Calculated properties

[DFT-LDA] strontium hexafluorozirconate (space group No. 225): unit-cell volume (Z = 4) = 663.4 Å³
[DFT-LDA] GaAlP₂ (space group No. 156): unit-cell volume = 160.6 Å³, number of formula units Z = 2, volume per atom = 20.07 Å³
[r2SCAN+rVV10] K₃TaSe₂S₂ (space group No. 42): unit-cell volume (Z = 4) = 963.2 Å³, volume per atom = 30.10 Å³
[GGA-PBE] diamond-cubic germanium (space group No. 227): unit-cell volume (8 atoms) = 191.7 Å³
[GGA-PBE] La₅Pt₂Te (space group No. 140): unit-cell volume = 965.8 Å³, number of formula units Z = 4
[LAK] Ba₃BiAsS₈ (space group No. 156): unit-cell volume = 384.9 Å³, number of atoms in the cell = 13
[r2SCAN+rVV10] CuSnIrS₄ (space group No. 74): unit-cell volume (Z = 4) = 519.7 Å³, volume per atom = 18.56 Å³
[GGA-PBE] TiHfSi (space group No. 194): unit-cell volume (6 atoms) = 100.7 Å³
[r2SCAN meta-GGA] Ca₄Ru₆O₁₉ (space group No. 197): unit-cell volume = 733.7 Å³, number of formula units Z = 2
[GGA-PBEsol] TlAlSSe (space group R3m): unit-cell volume (hexagonal axes) = 260.8 Å³, number of formula units Z = 3
[PET-OMAD-S (machine-learned potential)] indium(III) phosphide (space group No. 187): unit-cell volume = 42.17 Å³, number of formula units Z = 1, volume per atom = 21.08 Å³
[GGA-PBEsol] ordered Si₀.₅Sn₀.₅ (space group No. 186): unit-cell volume (4 atoms) = 107.6 Å³
[r2SCAN+rVV10] MgPd₅Al₄ (space group No. 123): unit-cell volume (10 atoms) = 144.3 Å³
[HSE06 hybrid DFT] BaSr₂Si₃O₉ (space group No. 160): unit-cell volume (hexagonal axes) = 497.6 Å³, number of atoms in the cell = 45
[HSE06 hybrid DFT] Li₂NiSnO₄ (space group No. 10): unit-cell volume (Z = 1) = 77.76 Å³
[GGA-PBEsol] ordered PbSnSe₀.₅Te₀.₇₅S₀.₇₅ (space group No. 12): unit-cell volume (32 atoms) = 901.1 Å³
[r2SCAN meta-GGA] Ag4Zn2Al5 (space group C2/m): unit-cell volume = 363.0 Å³, number of atoms in the cell = 22
[r2SCAN meta-GGA] InGa₂As₃ (space group No. 186): unit-cell volume = 295.7 Å³, number of formula units Z = 2, volume per atom = 24.64 Å³
[DFT-LDA] Ga₄BP₄Sb (space group No. 160): unit-cell volume (hexagonal axes, 30 atoms) = 583.3 Å³, volume per atom = 19.44 Å³
[r2SCAN+D3(BJ)] Sb2S3 (space group C2/m): unit-cell volume (20 atoms) = 510.5 Å³, volume per atom = 25.53 Å³
[r2SCAN meta-GGA] FeAsTe (space group No. 14): unit-cell volume = 215.0 Å³, number of atoms in the cell = 12, volume per atom = 17.92 Å³
[r2SCAN+rVV10] PtS2 (space group P21/c): unit-cell volume (Z = 2) = 116.9 Å³, volume per atom = 19.48 Å³
[r2SCAN+rVV10] C₂₁H₁₄BrClN₂ (space group No. 2): unit-cell volume (78 atoms) = 822.1 Å³
[HSE06 hybrid DFT] Eu3MgPt4 (space group P4/mmm): unit-cell volume (8 atoms) = 172.7 Å³
[PET-MAD-S 1.6 (machine-learned potential)] YAg₂In₂ (space group No. 139): unit-cell volume (Z = 2) = 229.4 Å³, volume per atom = 22.94 Å³
[SG4] sulfur(IV) oxide (space group No. 46): unit-cell volume = 658.4 Å³, number of atoms in the cell = 24
[GGA-PBE] LiCu₂Ge (space group No. 225): unit-cell volume (16 atoms) = 206.1 Å³
[GGA-PBEsol] delta-molybdenum mononitride (space group No. 186): unit-cell volume (Z = 8) = 157.4 Å³
[r2SCAN meta-GGA] Pd₂In₃ (space group No. 164): unit-cell volume = 99.80 Å³, number of atoms in the cell = 5
[GGA-PBEsol] NbMo (space group No. 221): unit-cell volume (2 atoms) = 32.52 Å³, volume per atom = 16.26 Å³
[r2SCAN meta-GGA] KTl₂MgF₅ (space group No. 71): unit-cell volume (Z = 2) = 310.3 Å³
[r2SCAN meta-GGA] SrNi₅GeP₂ (space group No. 63): unit-cell volume (36 atoms) = 501.5 Å³, volume per atom = 13.93 Å³